First-principles data

At the HSE06 hybrid DFT level, AgVF6 (space group R-3) shows a calculated band gap Eg of 2.2 eV.